Simulation summary

With rev-vdW-DF2, we obtain for TiSTe (space group R-3m) a unit cell volume (hexagonal axes) of 418.7 Å³ and a number of atoms in the cell of 18.
With PBEsol0, we obtain for KMgBi (space group P4/nmm) a cell volume V of 196.0 Å³ and a number of formula units Z of 2.
With MACE-MPA-0 (machine-learned potential), we obtain for AlIn3PAsSb2 (space group Cm) a volume of the unit cell (16 atoms) of 482.6 Å³.
With HSEsol, we obtain for NaAlSiS4 (space group I-4) a volume of the unit cell (Z = 2) of 324.2 Å³ and a volume per atom of 23.16 Å³.
Calculations on Cu2AgZn6 (space group C2/m) with r²SCAN yield a unit cell volume of 245.7 Å³ and a number of formula units Z of 2.
With rev-vdW-DF2, we obtain for Ne63Br (space group Fm-3m) a volume of the unit cell of 5955 Å³ and a number of atoms in the cell of 256.
With r²SCAN, we obtain for Pd3Zn2In2 (space group C2/m) a cell volume V (Z = 2) of 231.3 Å³.
With HSE, we obtain for CaTi2O5 (space group P1) a volume of the conventional unit cell of 538.1 Å³, a number of formula units Z of 6 and a volume per atom of 11.21 Å³.
Calculations on YSb (space group Immm) with GGA-PBE yield a volume of the conventional unit cell (4 atoms) of 119.4 Å³.
Calculations on FeCo4Ga (space group C2/m) with r²SCAN yield a unit cell volume (12 atoms) of 137.8 Å³ and a volume per atom of 11.48 Å³.
With GGA-PBEsol, we obtain for CuAu-ordered CuInSe2 a unit cell volume (Z = 1) of 96.48 Å³ and a volume per atom of 24.12 Å³.
Calculations on Ag6As2O6SeS (space group R3) with r²SCAN+D3(BJ) yield a unit-cell volume (hexagonal axes, 48 atoms) of 814.8 Å³ and a volume per atom of 16.97 Å³.
Calculations on Er5Ge3C (space group P63/mcm) with r²SCAN yield a cell volume (18 atoms) of 387.7 Å³ and a volume per atom of 21.54 Å³.
With GGA-PBEsol, we obtain for Ga2Al2N3Sb (space group Cmm2) a volume of the conventional unit cell of 231.8 Å³ and a number of atoms in the cell of 16.
Calculations on Mg2Cu3Ga (space group R-3m) with r²SCAN yield a cell volume (hexagonal axes, Z = 3) of 261.9 Å³.
With PET-MAD-S 1.6 (machine-learned potential), we obtain for CsAsS3 (space group Immm) a cell volume (Z = 4) of 643.0 Å³ and a volume per atom of 32.15 Å³.
With OFR2, we obtain for InSnBi (space group F-43m) a unit-cell volume (12 atoms) of 376.2 Å³.
With Tersoff (force field), we obtain for ordered Si0.5Ge0.5 (space group Cm) a unit cell volume (12 atoms) of 255.2 Å³.
With r²SCAN-L, we obtain for CsLiTeBr6 (space group P312) a conventional cell volume of 347.7 Å³, a number of atoms in the cell of 9 and a volume per atom of 38.63 Å³.
With r²SCAN+rVV10, we obtain for Ni6GaTe8Br3 (space group P-3m1) a unit-cell volume of 918.7 Å³ and a number of formula units Z of 2.
Calculations on MnAu5Zn6 (space group Immm) with r²SCAN yield a cell volume V of 372.0 Å³, a number of atoms in the cell of 24 and a volume per atom of 15.50 Å³.
Calculations on MgCdIn2As2Te2 (space group Pmn21) with r²SCAN yield a unit cell volume (16 atoms) of 500.5 Å³ and a volume per atom of 31.28 Å³.
With r²SCAN, we obtain for NbAu2 (space group P6/mmm) a unit cell volume (Z = 1) of 51.60 Å³ and a volume per atom of 17.20 Å³.
With BLYP, we obtain for rock-salt MnO (space group Fm-3m) a unit cell volume of 90.24 Å³ and a number of atoms in the cell of 8.
With GGA-PBEsol, we obtain for ScSe2 (space group C2/m) a unit cell volume (12 atoms) of 246.2 Å³.
Calculations on Co2HfSi2 (space group I4/mmm) with PET-OMAD-S (machine-learned potential) yield a unit cell volume of 129.8 Å³ and a number of formula units Z of 2.
With r²SCAN+rVV10, we obtain for AcSnN (space group P21/c) a volume of the conventional unit cell of 288.8 Å³ and a number of atoms in the cell of 12.
With PET-MAD-S 1.6 (machine-learned potential), we obtain for Cu3IrIn8 (space group Pm-3m) a unit-cell volume (Z = 1) of 251.7 Å³.
With MACE-MPA-0 (machine-learned potential), we obtain for HfTiN2 (space group P4/mmm) a volume of the unit cell of 43.05 Å³ and a number of formula units Z of 1.
Calculations on Ba2SnTiO6 (space group Amm2) with rigid-ion Morse (force field) (remark: doubtful) yield a cell volume V of 268.8 Å³ and a number of formula units Z of 2.
Calculations on Cu2ZnTiS4 (space group I-4) with HSE yield a volume of the unit cell of 308.0 Å³, a number of formula units Z of 2 and a volume per atom of 19.25 Å³.
With r²SCAN, we obtain for Mg2ZrC2 (space group P-3m1) a volume of the conventional unit cell (5 atoms) of 66.05 Å³ and a volume per atom of 13.21 Å³.